Ba3Ga2SnSi (Imm2) was studied in r²SCAN, where its energy above hull equals 23 meV/atom, its cohesive energy equals 3.45 eV/atom, its states at Fermi level equals 0.33 per eV per atom, its unenhanced Sommerfeld coefficient equals 5.39 mJ/(mol K²), its density equals 5.04 g/cm³ and its formation energy with spin-orbit coupling equals -0.636 eV/atom.
LaRhAl$_{11}$ (C2/m, No. 12) was studied in r²SCAN, where its energy above hull equals 35 meV/atom, its cohesive energy equals 4.10 eV/atom, its states at Fermi level equals 0.37 per eV per atom, its unenhanced Sommerfeld coefficient equals 11.3 mJ/(mol K²) and its density equals 4.01 g/cm³.